DFT results

Calculations on RbCdVCl6 [C2] with r²SCAN+U+rVV10 yield an n-type DOS effective mass of 12 m_e, a conduction band effective density of states Nc at 300 K of 1e+21 cm^-3, an energy difference from the first conduction band to the next with the same spin of 1.18 eV, an effective mass of holes of 16 m_e, a hole DOS effective mass of 8.7 m_e and a NV (300 K) of 6.5e+20 cm^-3.
With r²SCAN+rVV10, we obtain for the calcium silver mercury bromide CaAg2HgBr6 [R3, rhombohedral] an n-type DOS effective mass of 0.37 m_e, a conduction band effective density of states Nc at 300 K of 5.6e+18 cm^-3, an E_CB2 − E_CB1 of 2.05 eV, an effective mass of holes of 1.7 m_e, a hole DOS effective mass of 4.9 m_e and a NV (300 K) of 2.8e+20 cm^-3.